DFT results

According to HSEsol, ScV2B6 (P6/mmm) (P6/mmm order with 42% unlike pairs) has a calculated electronic band gap of 0.00 eV.

According to DFT-r2SCAN, Ni3Sn (Pmmn) has a real relative permittivity (n² − k²) at 633 nm of -6.8 and an imaginary permittivity ε″ at 633 nm of 15.

At the r2SCAN+rVV10 level, bismuth orthosilicate (100) with a ScAlCO(01-12) overlayer shows a W_sep of 1.15 J m-2, a minimum distance across the interface d_min of 1.79 Å and a dipole potential step across the interface of -1.04 eV.

At the r2SCAN+rVV10 level, HgZn3Se4 (Pmn21) (at 300 K) shows a median free path of the heat carriers of 55 nm, a median group velocity of heat-carrying phonons of 1.7 km/s and a median phonon lifetime (heat-carrying modes) of 32 ps.